First-principles data

At the r2SCAN+rVV10 level, P63/mmc Cr2AlC(0001) on Pnma SnS(100) shows a shortest distance across of 2.20 Å and an interface dipole of 0.388 eV.